First-principles data

Task: estimate the PET-MAD, harmonic, on a structure that the potential relaxed and DFT didn't result for orthorhombic LaZr3N5 (lanthanum zirconium nitride) (#63).
Answer: ω_upper/ω_lower of the lowest phonon gap (MLIP, 1 if none) 1, zero-point energy from a machine-learned potential 61.6 meV/atom and vibrational contribution to the entropy at T = 298 K (ML potential) 181.8 J/(mol K)

Q: What does PET-MAD, harmonic, on a structure that the potential relaxed and DFT didn't give for orthorhombic intermetallic Ir2Au3 (#59)?
A: The ω_upper/ω_lower of the lowest phonon gap (MLIP, 1 if none) is 1, the zero-point energy from a machine-learned potential is 19.1 meV/atom and the vibrational contribution to the entropy at T = 298 K (ML potential) is 223.5 J/(mol K).

Task: estimate the a learned potential, harmonic, on a structure that the potential relaxed and DFT didn't result for orthorhombic intermetallic Ba2Pd (#62).
Answer: ω_upper/ω_lower of the lowest phonon gap (MLIP, 1 if none) 1, zero-point energy from a machine-learned potential 11.8 meV/atom and vibrational contribution to the entropy at T = 298 K (ML potential) 170.1 J/(mol K)

Task: estimate the PET-MAD, harmonic, on a structure that the potential relaxed and DFT didn't result for monoclinic Zr3CO4 (#11).
Answer: ω_upper/ω_lower of the lowest phonon gap (MLIP, 1 if none) 1, zero-point energy from a machine-learned potential 68.6 meV/atom and vibrational contribution to the entropy at T = 298 K (ML potential) 140.8 J/(mol K)

Q: What does a learned potential, harmonic, on a structure that the potential relaxed and DFT didn't give for monoclinic Ta3W2B5 (tantalum tungsten boride) (#15)?
A: The ω_upper/ω_lower of the lowest phonon gap (MLIP, 1 if none) is 2.09, the zero-point energy from a machine-learned potential is 68.9 meV/atom and the vibrational contribution to the entropy at T = 298 K (ML potential) is 192 J/(mol K).

Q: What does PET-MAD, harmonic, on a structure that the potential relaxed and DFT didn't give for orthorhombic intermetallic LaNbSn2 (#63)?
A: The ω_upper/ω_lower of the lowest phonon gap (MLIP, 1 if none) is 1.05, the zero-point energy from a machine-learned potential is 20.1 meV/atom and the vibrational contribution to the entropy at T = 298 K (ML potential) is 176.8 J/(mol K).

Q: What does PET-MAD, harmonic, on a structure that the potential relaxed and DFT didn't give for monoclinic BiSc2Se5 (bismuth scandium selenide) (#12)?
A: The ω_upper/ω_lower of the lowest phonon gap (MLIP, 1 if none) is 1, the zero-point energy from a machine-learned potential is 25.6 meV/atom and the vibrational contribution to the entropy at T = 298 K (ML potential) is 311.2 J/(mol K).

Task: estimate the PET-OMat, harmonic, on a structure that the potential relaxed and DFT didn't result for orthorhombic SrCuMn2O5 (strontium copper manganese oxide) (#62).
Answer: ω_upper/ω_lower of the lowest phonon gap (MLIP, 1 if none) 1.01, zero-point energy from a machine-learned potential 57.1 meV/atom and vibrational contribution to the entropy at T = 298 K (ML potential) 198.0 J/(mol K)

Task: estimate the PET-MAD, harmonic, on a structure that the potential relaxed and DFT didn't result for hexagonal In2WN2 (indium tungsten nitride) (#194).
Answer: ω_upper/ω_lower of the lowest phonon gap (MLIP, 1 if none) 1.71, zero-point energy from a machine-learned potential 54.9 meV/atom and vibrational contribution to the entropy at T = 298 K (ML potential) 132.0 J/(mol K)

Q: What does PET-OMat, harmonic, on a structure that the potential relaxed and DFT didn't give for monoclinic Y7Ge (yttrium germanide) (#12)?
A: The ω_upper/ω_lower of the lowest phonon gap (MLIP, 1 if none) is 1, the zero-point energy from a machine-learned potential is 19.5 meV/atom and the vibrational contribution to the entropy at T = 298 K (ML potential) is 350.4 J/(mol K).

Task: estimate the a learned potential, harmonic, on a structure that the potential relaxed and DFT didn't result for hexagonal CsClO4 (#173).
Answer: ω_upper/ω_lower of the lowest phonon gap (MLIP, 1 if none) 3.65, zero-point energy from a machine-learned potential 80.8 meV/atom and vibrational contribution to the entropy at T = 298 K (ML potential) 180.0 J/(mol K)
In the lab, CsClO4 (Pnma) shows a standard entropy of 41.89 cal/(mol K) (298 K).

Q: What does PET-OMat, harmonic, on a structure that the potential relaxed and DFT didn't give for orthorhombic Cr2SnSe5 (chromium tin selenide) (#36)?
A: The ω_upper/ω_lower of the lowest phonon gap (MLIP, 1 if none) is 1, the zero-point energy from a machine-learned potential is 27.4 meV/atom and the vibrational contribution to the entropy at T = 298 K (ML potential) is 294.4 J/(mol K).

Task: estimate the a learned potential, harmonic, on a structure that the potential relaxed and DFT didn't result for trigonal CdGe2Te2I2 (#164).
Answer: ω_upper/ω_lower of the lowest phonon gap (MLIP, 1 if none) 1, zero-point energy from a machine-learned potential 18.9 meV/atom and vibrational contribution to the entropy at T = 298 K (ML potential) 321.3 J/(mol K)

Task: estimate the PET-OMat, harmonic, on a structure that the potential relaxed and DFT didn't result for MnTi2GeO6 (P-3).
Answer: ω_upper/ω_lower of the lowest phonon gap (MLIP, 1 if none) 1, zero-point energy from a machine-learned potential 63.1 meV/atom and vibrational contribution to the entropy at T = 298 K (ML potential) 193 J/(mol K)

Task: estimate the a learned potential, harmonic, on a structure that the potential relaxed and DFT didn't result for KNbSi3O9 (P-6c2).
Answer: ω_upper/ω_lower of the lowest phonon gap (MLIP, 1 if none) 1.07, zero-point energy from a machine-learned potential 90.5 meV/atom and vibrational contribution to the entropy at T = 298 K (ML potential) 232 J/(mol K)

Task: estimate the PET-OMat, harmonic, on a structure that the potential relaxed and DFT didn't result for monoclinic Ba3FeTiN4 (barium iron titanium nitride) (#12).
Answer: ω_upper/ω_lower of the lowest phonon gap (MLIP, 1 if none) 1.05, zero-point energy from a machine-learned potential 49.8 meV/atom and vibrational contribution to the entropy at T = 298 K (ML potential) 263.7 J/(mol K)